Calculated properties

amorphous Si0.7Mg0.3O1.7 deposited on GaN; r2SCAN with hybrid band edges (remark: a learned potential made the glass); valence-band offset ΔE_v (barrier for holes): 1.561 eV